First-principles data

| Formula | Space group | Method | Result |
|---|---|---|---|
| Li4Cr3F12 | P-1 | r²SCAN+U | unit cell volume 194.4 Å³; number of formula units Z 1 |
| cupric oxide | P42/mmc | r²SCAN+D4 | unit cell volume (4 atoms) 42.52 Å³; volume per atom 10.63 Å³ |